First-principles data

Compound, Symmetry, Method, DOS at E_F with SOC [per eV per atom]
Ca2 Pd4 Si3 Sn1, P-4m2, DFT (r2SCAN), 0.42